Formula, Symmetry, Functional, Remark, Total spin moment per formula unit [μB]
GdAu2, Imma, r²SCAN, -, 7.46
Cd3HgAs2Br2, P2/m, r2SCAN+rVV10, -, 0.00
Zr2CoSe4, C2/m, r²SCAN, -, 0.00
PtMn2Zn36HgTe40, Pm, r2SCAN+rVV10, the magnetic order is undecided, 8.57
CrScF5, C2/m, GGA-PBEsol, -, 0.00
PrVO4 (praseodymium vanadate), I41/amd, r2SCAN+rVV10, 4f moments left out, 0.00
CrAl3O6, P-31c, r2SCAN+U, -, 0.00
HgZnCuBO4, I-4, MS1, -, 0.16
FeNiS, Cmcm, r2SCAN+rVV10, -, 0.00
Mg2TiON2, P-3m1, r²SCAN, -, 0.00
BaSiP2O8, C2/m, HSE, -, 0.00
RuPdF6, R-3, GGA-PBEsol, doubtful: two programs disagree under PBEsol, 0.00